Computed values

formula & space group & case & method & remark & result \\
\hline
cesium tantalum sulfide Cs₃Ta₂S₁₁ & P2₁/c & - & r2SCAN+rVV10 & - & energy above hull (E_hull) 0.0 meV atom⁻¹; atomization energy per atom 4.35 eV per atom; crystallographic density Dx 3.99 g/cm^3; formation energy with SOC -1.046 eV per atom \\
TiRuO3 & R3c & - & PBEsol+U & - & calculated electronic band gap 0.71 eV \\
scandium gallium arsenide ScGa₅As & P4/mmm & - & r2SCAN & - & crystallographic density Dx 6.02 g/cm^3; energy relative to competing phases 245 meV atom⁻¹; atomization energy per atom 3.22 eV per atom; Fermi-level density of states 0.41 per eV per atom \\
Sc₂GeO₅ & C2/c & (100) surface & band alignment in G0W0 (on r2SCAN's bands) & about 0.9 eV more on a face of like energy & surface G₀W₀ ionization energy (IE) of the lowest-energy facet 8.24 eV \\
cesium sodium tin iodide CsNaSnI₆ & P312 & - & r2SCAN+rVV10 & - & energy above hull (E_hull) 101 meV atom⁻¹; atomization energy per atom 2.44 eV per atom; crystallographic density Dx 3.92 g/cm^3; formation energy with SOC -0.874 eV per atom \\
Pd₆SiTe₂ & P-62m & - & PBEsol & - & net magnetization 0.00 μ_B/atom \\
CaCoAuSiGe & Imm2 & 1/1 SL & HSE06 & - & net magnetization 0.39 μ_B/atom \\
terbium indium germanide Tb₂InGe₂ & P4/mbm & - & r2SCAN & - & E_form -0.83 eV per atom \\
K₃Cd₂SbO₆ & C2/m & cadmium monovacancy (VCd) & r2SCAN with HSE06 band edges & - & unpaired-spin count for q = -1 1; unpaired-spin count for q = -2 0.00 \\
SiO₂ & I-42d & carbon atom occupying an oxygen lattice site (CO) & r2SCAN with HSE06 band edges & - & trap level Et − Ev (2+/+) 0.28 eV; trap depth Ec − Et (2+/+) 7.43 eV; trap level Et − Ev (+/0) 1.37 eV; trap depth Ec − Et (+/0) 6.34 eV; trap level Et − Ev (0/−) 5.41 eV; trap depth Ec − Et (0/−) 2.30 eV \\
Sr₂TeF₂ & I4/mmm & - & r2SCAN & - & a-axis lattice thermal conductivity at room temperature (r2SCAN, phonon BTE) 4.52 W/mK; lattice thermal conductivity along the b axis at room temperature (BTE, r2SCAN) 4.52 W/mK; c-axis lattice thermal conductivity at room temperature from the Boltzmann transport equation with r2SCAN 2.94 W/mK; phonon mean free path at 50% cumulative lattice thermal conductivity at room temperature (BTE, r2SCAN) 14.2 nm; average LTC at room temperature excluding isotope scattering, from r2SCAN Boltzmann transport calculations 4.04 W/mK; four-phonon contribution to the total scattering rate of heat-carrying phonons at room temperature (BTE, r2SCAN) 10.5 % \\
BaCl₂·2H₂O & P2₁/c & conduction electrons & r2SCAN+SOC & - & Seebeck coefficient α for a doping density of 1e+18/cm³ at 900 K -524 μV K⁻¹; Seebeck coefficient α for a doping density of 1e+19/cm³ at 900 K -328 μV K⁻¹; Seebeck coefficient α for a doping density of 1e+20/cm³ at 900 K -148 μV K⁻¹ \\